Calculated properties

trigonal ordered Si₀.₅Ge₀.₅ [P3̄m1] was studied in GFN1-xTB (tight binding), where its conventional cell volume equals 277.8 Å³, its number of atoms in the cell equals 12 and its volume per atom equals 23.15 Å³.
Ti2Sb2O7 [P21] was studied in r2SCAN+U, where its conventional cell volume (Z = 4) equals 574.6 Å³.
Within r²SCAN, monoclinic SrIn₂I₄ [C2/m] is found to have a conventional cell volume of 621.4 Å³ and a number of formula units Z of 2.
Within r²SCAN, hexagonal iron tetraboride [P6₃/mmc] is found to have a conventional cell volume of 71.57 Å³ and a number of atoms in the cell of 10.